First-principles data

r²SCAN with HSE06 band edges run on CaTi2O4-type magnesium aluminate, O-site vacancy (VO), 8f site, fractional coordinates 0, 0.27, 0.61 (remark: further charges may be stable) finished: unpaired-electron count n_unp at a net charge of +2 = 0.00, unpaired-electron count n_unp at a net charge of +1 = 1, unpaired-electron count n_unp at a net charge of 0 = 0.00
r²SCAN+rVV10 run on C19H18O2 [Cc] finished: hull distance = 153 meV atom⁻¹, E_coh per atom = 5.11 eV per atom, ρ_calc = 1.34 g/cm3